At the r2SCAN level, K3RbAu2Sb2 [Pm] shows a theoretical smallest valence-to-conduction band gap at the same k-point of 1.277 eV.

At the r2SCAN+rVV10 level, Cs2RuCl6 [Fm-3m] shows an energy above the convex hull of 0.0 meV per atom, a cohesive energy of 3.41 eV atom⁻¹ and a ρ_calc of 3.72 g/cc.

According to r2SCAN+rVV10, Zn3SbTe2 [Cmc21] has a formation energy from the elements of -0.3 eV atom⁻¹.

At the r2SCAN level, the Sr-Au-Zn compound SrAu3Zn2 [#63] shows an unscreened Drude plasma energy of 4.23 eV, a minimum unscreened plasma energy over polarizations of 3.41 eV, an energy of the lowest plasmon mode of 8.11 eV, a localized surface plasmon resonance quality factor −ε_1/ε_2 at 633 nm of 0.58, a solar absorptance of an opaque sample of 33 % and a visible light transmission (VLT) through a 10 nm film of 26 %.